{"compound": "Mo₃Sb₄Te₂S₆", "space_group": "P6̄m2", "method": "DFT-PBEsol", "unit-cell volume [Å³]": 328.2, "number of atoms in the cell": 15}